Calculated properties

r2SCAN predicts that Rh$_{5}$Cr (Cmmm, orthorhombic) has a single-crystal elastic constant C11 of 387 GPa, a single-crystal elastic constant C12 of 163 GPa, a single-crystal elastic constant C13 of 179 GPa, a single-crystal elastic constant C22 of 381 GPa, a single-crystal elastic constant C23 of 163 GPa and a single-crystal elastic constant C33 of 395 GPa.
LDA predicts that CdAg$_{2}$GeSe$_{2}$Te$_{2}$ (C2, monoclinic) (uniaxial strain ε = +1% along [010]) has a lowest optical phonon frequency at Γ (imaginary shown as negative) of 29.33 cm⁻¹.
r2SCAN with HSE06 band edges gives As vacancy in RhSbAs (P21/c) (in the growth that favours it most) an E$_{f}$(q = 0, E$_{F}$ = E$_{VBM}$) of 2.24 eV and an E$_{f}$(q = -1, E$_{F}$ = E$_{VBM}$) of 2.25 eV.
HSE06 + spin-orbit coupling predicts that SnSrBa (Pnma, orthorhombic) has an undoped electrical conductivity over relaxation time along the a axis at room temperature of 0.0047 ×10¹⁸ per Ω m s, an undoped electrical conductivity over relaxation time along the a axis at 600 K of 0.31 ×10¹⁸ per Ω m s, an undoped electrical conductivity over relaxation time along the a axis at 900 K of 1.5 ×10¹⁸ per Ω m s, a σ$_{b}$/τ (undoped, 300 K) of 0.0020 ×10¹⁸ per Ω m s, a σ$_{b}$/τ (undoped, 600 K) of 0.14 ×10¹⁸ per Ω m s and a σ$_{b}$/τ (undoped, 900 K) of 0.75 ×10¹⁸ per Ω m s.
r2SCAN predicts that Cu2ScSe3 (C2/m) has an ω$_{p}$ of 2.23 eV, an rms Fermi velocity ⟨v_F²⟩^(1/2) of 2.87 ×10⁵ m/s, a product of electrical resistivity ρ and carrier mean free path λ of 29.4 ×10⁻¹⁶ Ω m², a plasma frequency along the direction where it is lowest of 1.55 eV, a maximum Drude plasma frequency of 3.08 eV and a resistivity scaling figure of merit ρλ for the best axis of 15.6 ×10⁻¹⁶ Ω m².
r2SCAN gives Sr2MgPt2Sn3 (Cm) an elastic shear modulus of 33.5 GPa, a tensile modulus of 84.3 GPa, a Poisson's ratio of 0.26, a theoretical density of 7.99 g/cm^3, a modulus of hydrostatic compression of 55.3 GPa and a universal elastic anisotropy index of 0.76.
perturbation theory (r2SCAN) predicts that ordered InAs$_{0.25}$P$_{0.75}$ (P$\bar{4}$3m, cubic) has an ion-clamped dielectric constant passed to AMSET of 10.3.
r2SCAN gives Al$_{4}$Rh$_{3}$Ni (P4/mmm, tetragonal) an EFG tensor eigenvalue V$_{zz}$ for Ni of 1.23 ×10²¹ V/m², a η of the EFG at Ni of 0.00, a Ni quadrupolar coupling constant C$_{Q}$ (absolute value) of 4.83 MHz and a highest ν$_{NQR}$(Ni) of 2.41 MHz.